GGA-PBEsol run on AcHO2 (space group P21/m) finished: cell volume V (Z = 2) = 116.4 Å³
MACE-MPA-0 (machine-learned potential) run on PtLi2Cu4 (space group I4/mmm) finished: conventional cell volume = 198.1 Å³, number of atoms in the cell = 14, volume per atom = 14.15 Å³
r2SCAN meta-GGA run on AgNb2F11 (space group Ibam) finished: unit-cell volume (Z = 4) = 849.0 Å³
r2SCAN meta-GGA run on AuSnBi (space group F-43m) finished: unit cell volume = 326.3 Å³, number of formula units Z = 4
DFT-LDA run on InGaO3 II finished: volume of the conventional unit cell = 114.1 Å³, number of atoms in the cell = 10, volume per atom = 11.41 Å³
r2SCAN meta-GGA run on NaInTe2 (space group I4/mcm) finished: conventional cell volume = 509.6 Å³, number of formula units Z = 4
GGA-PBEsol run on K2Na2OI2 (space group I4/mmm) (remark: doubtful: it relaxed to a cell whose proportions differ from the given one's by over 8%) finished: conventional cell volume = 425.1 Å³, number of atoms in the cell = 14
PET-OMAD-S (machine-learned potential) run on Zr2Pd2InP (space group I-42d) finished: unit-cell volume (24 atoms) = 464.0 Å³
r2SCAN meta-GGA run on HfTi8PbSi2C6 (space group P3m1) finished: cell volume (18 atoms) = 231.5 Å³
r2SCAN+rVV10 run on KCrO3(IO3) (space group P21/c) finished: cell volume V = 550.1 Å³, number of formula units Z = 4
rev-vdW-DF2 run on lithium zinc phosphide (space group F-43m) finished: cell volume V = 187.3 Å³, number of formula units Z = 4
PET-OMAD-S (machine-learned potential) run on CaLa2Hf (space group P-3m1) finished: cell volume V (Z = 1) = 126.3 Å³, volume per atom = 31.58 Å³
Stillinger-Weber (force field) run on ordered Cd0.5Zn0.5Se0.25Te0.75 (space group R3m) finished: unit cell volume (hexagonal axes, 24 atoms) = 708.6 Å³
r2SCANh run on BeThO3 (space group Pm-3m) finished: volume of the conventional unit cell = 48.00 Å³, number of atoms in the cell = 5
GGA-PBEsol run on cubic Laves phase lanthanum dialuminide finished: volume of the unit cell (24 atoms) = 523.7 Å³
HISS run on ScPt2Zn3 (space group P6/mmm) finished: conventional cell volume (6 atoms) = 97.20 Å³
r2SCAN meta-GGA run on SrMnAl4 (space group Pmma) finished: unit cell volume = 237.2 Å³, number of formula units Z = 2
r2SCAN+rVV10 run on MoSi2O7 (space group P63/mmc) finished: volume of the conventional unit cell (Z = 2) = 307.8 Å³
r2SCAN meta-GGA run on Ba2ScPt4Ga3 (space group P-4m2) finished: conventional cell volume = 216.4 Å³, number of atoms in the cell = 10
r2SCAN+rVV10 run on ZrTe2Br5 (space group C2/m) finished: volume of the conventional unit cell (Z = 4) = 1092 Å³
r2SCAN+rVV10 run on KSc2AsS2 (space group P-3m1) finished: conventional cell volume (Z = 2) = 263.5 Å³
PET-OMAD-S (machine-learned potential) run on InAlPAs (space group R3m) finished: cell volume (hexagonal axes) = 289.3 Å³, number of formula units Z = 3
r2SCAN meta-GGA run on caesium metaarsenite (space group P3121) finished: conventional cell volume = 270.0 Å³, number of atoms in the cell = 12, volume per atom = 22.50 Å³
GGA-PBEsol run on Hf2ZrC3 (space group I4/mmm) finished: unit cell volume (12 atoms) = 148.6 Å³